Computed values

monoclinic La4CTe2S (space group P2/m, no. 10) by r²SCAN+rVV10 -> modulus of elasticity in shear 40.7 GPa, Young's modulus (Y) 103 GPa, negative ratio of transverse to axial strain 0.27, calculated density 6.30 g/cm³, bulk modulus (K) 72.9 GPa, universal anisotropy index A^U 1.1
hexagonal ordered Zr0.5Ti0.5As (space group P63mc, no. 186) by r²SCAN -> modulus of elasticity in shear 75 GPa, Young's modulus (Y) 189 GPa
Ca2Co3O8 (space group P63mc) by r²SCAN+U -> modulus of elasticity in shear 32.4 GPa, Young's modulus (Y) 90.2 GPa, negative ratio of transverse to axial strain 0.39, calculated density 4.25 g/cm³, bulk modulus (K) 138 GPa, universal anisotropy index A^U 0.63
anti-Th3P4-type Bi3La4 by r²SCAN+rVV10 -> modulus of elasticity in shear 29.1 GPa, Young's modulus (Y) 73.8 GPa, negative ratio of transverse to axial strain 0.27, calculated density 8.19 g/cm³, bulk modulus (K) 53.6 GPa, universal anisotropy index A^U 0.46
orthorhombic Re2Sc5C7 (space group Cmmm, no. 65) by r²SCAN -> modulus of elasticity in shear 118 GPa, Young's modulus (Y) 293 GPa
hexagonal AlInSc (space group P-6m2, no. 187) by r²SCAN -> modulus of elasticity in shear 50.0 GPa, Young's modulus (Y) 124 GPa, negative ratio of transverse to axial strain 0.24, calculated density 5.08 g/cm³, bulk modulus (K) 79.7 GPa, universal anisotropy index A^U 0.23
FeAsSe (space group P21/c) by r²SCAN+rVV10 -> modulus of elasticity in shear 111 GPa, Young's modulus (Y) 263 GPa
Ba2Cu3O5 (space group Cmmm) by r²SCAN -> modulus of elasticity in shear 50 GPa, Young's modulus (Y) 130 GPa
monoclinic CrLaF7 (space group P21/c, no. 14) by r²SCAN+U -> modulus of elasticity in shear 23.7 GPa, Young's modulus (Y) 59.5 GPa, negative ratio of transverse to axial strain 0.25, calculated density 3.97 g/cm³, bulk modulus (K) 37.7 GPa, universal anisotropy index A^U 3.1
orthorhombic RuSc3Br4 (space group Pnma, no. 62) by r²SCAN -> modulus of elasticity in shear 12 GPa, Young's modulus (Y) 29 GPa
tetragonal GaRh6Mn (space group P4/mmm, no. 123) by r²SCAN -> modulus of elasticity in shear 98.7 GPa, Young's modulus (Y) 259 GPa, negative ratio of transverse to axial strain 0.31, calculated density 11.2 g/cm³, bulk modulus (K) 232 GPa, universal anisotropy index A^U 1.1
orthorhombic ScSe3 (space group Cmcm, no. 63) by r²SCAN -> modulus of elasticity in shear 23 GPa, Young's modulus (Y) 60 GPa
monoclinic Nb7Te12 (space group C2/m, no. 12) by r²SCAN+rVV10 -> modulus of elasticity in shear 28.0 GPa, Young's modulus (Y) 70.3 GPa, negative ratio of transverse to axial strain 0.26, calculated density 7.24 g/cm³, bulk modulus (K) 46.1 GPa, universal anisotropy index A^U 1.0
Co4AlB4 (space group Immm) by r²SCAN -> modulus of elasticity in shear 127 GPa, Young's modulus (Y) 326 GPa
cubic GaCoMo (space group F-43m, no. 216) by r²SCAN -> modulus of elasticity in shear 98.0 GPa, Young's modulus (Y) 253 GPa, negative ratio of transverse to axial strain 0.29, calculated density 8.58 g/cm³, bulk modulus (K) 202 GPa, universal anisotropy index A^U 0.00
triclinic V2MnTeO7 (space group P-1, no. 2) by r²SCAN+U -> modulus of elasticity in shear 35.2 GPa, Young's modulus (Y) 89.9 GPa, negative ratio of transverse to axial strain 0.28, calculated density 4.56 g/cm³, bulk modulus (K) 62.0 GPa, universal anisotropy index A^U 1.3
trigonal GaFe2 (space group P-3m1, no. 164) by r²SCAN -> modulus of elasticity in shear 69 GPa, Young's modulus (Y) 181 GPa
monoclinic TaTiC (space group C2/m, no. 12) by r²SCAN -> modulus of elasticity in shear 123 GPa, Young's modulus (Y) 308 GPa, negative ratio of transverse to axial strain 0.25, calculated density 9.95 g/cm³, bulk modulus (K) 208 GPa, universal anisotropy index A^U 2.0
monoclinic ZrHf2Sr3As6 (space group C2/m, no. 12) by r²SCAN -> modulus of elasticity in shear 49.6 GPa, Young's modulus (Y) 122 GPa, negative ratio of transverse to axial strain 0.23, calculated density 6.49 g/cm³, bulk modulus (K) 73.7 GPa, universal anisotropy index A^U 0.73
monoclinic Fe2La2Si2B (space group C2/m, no. 12) by r²SCAN -> modulus of elasticity in shear 47.1 GPa, Young's modulus (Y) 117 GPa, negative ratio of transverse to axial strain 0.24, calculated density 5.82 g/cm³, bulk modulus (K) 69.8 GPa, universal anisotropy index A^U 1.4
NbVMo2 (space group P4/mmm) by r²SCAN -> modulus of elasticity in shear 67.9 GPa, Young's modulus (Y) 185 GPa, negative ratio of transverse to axial strain 0.37, calculated density 8.99 g/cm³, bulk modulus (K) 230 GPa, universal anisotropy index A^U 1.3
orthorhombic Ni2YSi2 (space group Pbcm, no. 57) by r²SCAN -> modulus of elasticity in shear 63 GPa, Young's modulus (Y) 165 GPa
tetragonal Cu4PdNi (space group P4/mmm, no. 123) by r²SCAN -> modulus of elasticity in shear 42.3 GPa, Young's modulus (Y) 118 GPa, negative ratio of transverse to axial strain 0.39, calculated density 9.79 g/cm³, bulk modulus (K) 177 GPa, universal anisotropy index A^U 27
monoclinic RuCoSr2O6 (space group C2/m, no. 12) by r²SCAN+U -> modulus of elasticity in shear 71.2 GPa, Young's modulus (Y) 186 GPa, negative ratio of transverse to axial strain 0.31, calculated density 5.98 g/cm³, bulk modulus (K) 162 GPa, universal anisotropy index A^U 0.43